DFT results

Sr4NiPtCu2P4 [Imm2] was studied in WC, where its volume of the unit cell (Z = 2) equals 487.4 Å³ and its volume per atom equals 20.31 Å³. tetragonal Cs2RuCl4Br2 [I4/mmm] was studied in DFT (r2SCAN), where its conventional cell volume (Z = 2) equals 572.6 Å³ and its volume per atom equals 31.81 Å³. Within r²SCAN+rVV10, rhombohedral SrPb2US6 [R3] is found to have a unit cell volume (hexagonal axes) of 832.8 Å³ and a number of atoms in the cell of 30. Within PET-OMAD-S (machine-learned potential), zinc-blende gallium phosphide [F-43m] is found to have a volume of the conventional unit cell (8 atoms) of 160.8 Å³ and a volume per atom of 20.10 Å³.